DFT results

Compound	Space group	System	Functional	net magnetization [Bohr magnetons per atom]
barium tin iodide Ba5SnI5	C2/m	-	DFT (r2SCAN)	0.0
Co-Fe-Al compound Co3FeAl4	P4/mmm	-	PBEsol+SOC	0.0
Ni4Pt5	I4/mmm	-	DFT (r2SCAN)	0.6
sodium titanium vanadium fluoride Na4TiVF10	C2/m	-	DFT (r2SCAN)	0.2
tungsten gallium silicide WGaSi	P4/nmm	-	DFT (r2SCAN)	0.0
YCrTeO6	P-31c	-	DFT (r2SCAN)	0.0
strontium yttrium aluminum oxide Sr2YAlO5	Pnma	-	DFT (r2SCAN)	0.0
Cu3Fe4(PO4)6	P-1	-	r²SCAN+U	0.0
magnesium zirconium hydride MgZrH4	R-3m	-	DFT (r2SCAN)	0.0
yttrium manganese iron silicide YMnFeSi2	I-4m2	-	r²SCAN+SOC	0.6
Sr2AmSbO6	P21/c	-	DFT (r2SCAN)	0.6
Y3O4Cl	Cmcm	-	DFT (r2SCAN)	0.0
SrPdSnSb	Cmcm	-	r²SCAN+rVV10	0.0
Re2RuZn2P3	Pmc21	-	r²SCAN+rVV10	0.0
MgZr5Ru4	P4/mmm	-	DFT (r2SCAN)	0.0
KCe(SO4)2·H2O	P21/c	-	r²SCAN+U	0.1
lutetium gallium oxide LuGaO	R-3	-	DFT (r2SCAN)	0.0
Pd4InSi	Pnma	-	DFT-PBEsol	0.0
aluminum molybdenum nitride AlMo4N5	P3m1	-	DFT (r2SCAN)	0.0
HfTa2O7	Pnma	-	r²SCAN+rVV10	0.0
SrGa2O3Se	P-31c	-	r²SCANh	0.0
cesium tungsten chloride CsWCl6	R-3	-	r²SCAN+U+rVV10	0.0
La-Fe-Ga compound LaFe2Ga8	Pbam	-	DFT (r2SCAN)	0.0
calcium nickel rhodium germanide Ca2NiRh3Ge4	P-4m2	-	DFT (r2SCAN)	0.0
barium cobalt platinum nitride Ba2CoPtN	P4/mmm	at 6 GPa	hybrid DFT (HSE06)	0.0
Ni16GaSi31	I-43m	-	DFT (r2SCAN)	0.0
potassium thallium uranium oxide KTl7U2O10	Pm	-	DFT (r2SCAN)	0.0
CoSb2O3I2	P-1	-	r²SCAN+U+rVV10	0.0
silver titanium sulfide AgTiS2	P63/mmc	-	DFT-PBEsol	0.0
mercury indium vanadium chloride HgInVCl6	C2	-	r²SCAN+U+rVV10	0.0
K2NaPdF6	I4/mmm	-	DFT (r2SCAN)	0.0
Ti-Mn-Pt compound TiMnPt6	P4/mmm	-	DFT (r2SCAN)	0.6